First-principles data

monoclinic Ti4K4OI12 [Cm] was studied in r²SCAN+U+rVV10, where its compression modulus equals 17 GPa.
cubic BiAuLi2 [F-43m] was studied in DFT-r2SCAN, where its average Li Bader charge equals 0.88 e, its average Au Bader charge equals -1.16 e and its average Bi Bader charge equals -0.59 e.